Computed values

With GGA-PBE, we obtain for K₃OI (P6₃/mmc, #194) a volume of the conventional unit cell of 351.3 Å³ and a number of formula units Z of 2. Calculations on rhombohedral germanium(II) telluride with r2SCAN+rVV10 yield a unit cell volume (hexagonal axes) of 163.0 Å³ and a number of formula units Z of 3. Calculations on KO₃Br (R3m, #160) with DFT-LDA yield a conventional cell volume (hexagonal axes) of 227.5 Å³, a number of atoms in the cell of 15 and a volume per atom of 15.16 Å³. With r2SCAN+U+rVV10, we obtain for KAgCo2Cl6 (C2/c) a conventional cell volume (40 atoms) of 994.8 Å³. Calculations on Hf2PtGe (P21/m) with r²SCAN yield a cell volume V (8 atoms) of 151.2 Å³. With r²SCAN, we obtain for the copper zinc titanium sulfide Cu₂ZnTiS₄ (I4̄2m, #121) a volume of the conventional unit cell (Z = 2) of 301.2 Å³. Calculations on the calcium tin oxide Ca₆SnO₈ (Fm3̄m, #225) with HSE yield a conventional cell volume of 869.1 Å³, a number of formula units Z of 4 and a volume per atom of 14.48 Å³. With rev-vdW-DF2, we obtain for LiBiOBr₂ (P4/nmm, #129) a unit cell volume (Z = 2) of 220.6 Å³ and a volume per atom of 22.06 Å³. Calculations on Ni₅GeSi (P4/mmm, #123) with AM05 yield a volume of the conventional unit cell (7 atoms) of 79.54 Å³. Calculations on NbWSe₂Te₂ (P6̄m2, #187) with r2SCAN+rVV10 yield a unit cell volume of 142.9 Å³ and a number of atoms in the cell of 6. Calculations on RbAuSeS₂ (C2/c, #15) with PET-MAD-S 1.6+D3(BJ) (machine-learned potential) yield a cell volume V (20 atoms) of 550.9 Å³. Calculations on VGaSb (P3112) with GGA-PBEsol yield a conventional cell volume (9 atoms) of 149.6 Å³. With PW91, we obtain for cubic barium ruthenium trioxide a unit-cell volume of 65.73 Å³ and a number of formula units Z of 1. With r²SCAN, we obtain for fluorite hafnium(IV) oxide a conventional cell volume (12 atoms) of 127.4 Å³ and a volume per atom of 10.62 Å³. Calculations on GaAlSeS (P3m1) with PET-MAD-S 1.6+D3(BJ) (machine-learned potential) yield a volume of the conventional unit cell of 91.36 Å³, a number of atoms in the cell of 4 and a volume per atom of 22.84 Å³. Calculations on Mg2Ta2Ir3 (R-3m) with r²SCAN yield a volume of the unit cell (hexagonal axes, Z = 3) of 369.6 Å³ and a volume per atom of 17.60 Å³. Calculations on ordered AgIn₀.₅Al₀.₅S₀.₅Se₁.₅ (P1, #1) with r²SCAN yield a unit cell volume (8 atoms) of 202.4 Å³. Calculations on C15 PuPt₂ with GGA-PBE yield a volume of the conventional unit cell of 460.6 Å³ and a number of atoms in the cell of 24. Calculations on HfSnSe2Te2 (C2/m) with GGA-PBEsol yield a unit-cell volume (12 atoms) of 335.6 Å³ and a volume per atom of 27.97 Å³. Calculations on Li2MgSiS4 (Pnma) with r²SCAN yield a unit cell volume of 724.2 Å³, a number of formula units Z of 4 and a volume per atom of 22.63 Å³. Calculations on half-Heusler ScPdSb (F4̄3m, #216) with PET-OMAD-S (machine-learned potential) yield a unit-cell volume of 249.1 Å³ and a number of atoms in the cell of 12. Calculations on the rubidium zirconium fluoride RbZr₂F₉ (Pnma, #62) with r²SCAN yield a conventional cell volume (Z = 4) of 594.7 Å³ and a volume per atom of 12.39 Å³. Calculations on Te₃MoO₁₂ (P4/mmm, #123) with PET-MAD-S 1.6 (machine-learned potential) yield a volume of the unit cell of 217.7 Å³, a number of atoms in the cell of 16 and a volume per atom of 13.60 Å³. Calculations on cubic Laves phase HfV₂ with GGA-PBEsol yield a unit cell volume of 376.3 Å³ and a number of formula units Z of 8. Calculations on the zirconium rhodium arsenide ZrRhAs (F4̄3m, #216) with GGA-PBEsol yield a cell volume V (12 atoms) of 219.8 Å³. Calculations on ordered Hf₀.₅Zr₀.₅O₂ (I4̄m2, #119) with PBE+U yield a volume of the conventional unit cell (12 atoms) of 173.7 Å³ and a volume per atom of 14.47 Å³. With r²SCAN, we obtain for the iron boride Fe₃B₄ (Immm, #71) a cell volume (14 atoms) of 108.2 Å³. Calculations on the yttrium nickel zinc silicide YNiZnSi₂ (I4̄m2, #119) with mBEEF yield a cell volume V of 155.5 Å³ and a number of formula units Z of 2. With GGA-PBEsol, we obtain for the Hf-Co-Ga compound HfCo₂Ga (P4/mmm, #123) a unit-cell volume of 52.60 Å³, a number of atoms in the cell of 4 and a volume per atom of 13.15 Å³. Calculations on H₂SiCO (Pnma, #62) with r2SCAN+rVV10 yield a volume of the unit cell of 193.0 Å³ and a number of atoms in the cell of 20. With PBE+D3, we obtain for CrB-type HfPt a unit cell volume of 147.6 Å³, a number of formula units Z of 4 and a volume per atom of 18.45 Å³. Calculations on Li₄Cl₃Br (Pm3̄m, #221) with MACE-MPA-0+D3(BJ) (machine-learned potential) yield a volume of the unit cell of 138.1 Å³ and a number of formula units Z of 1.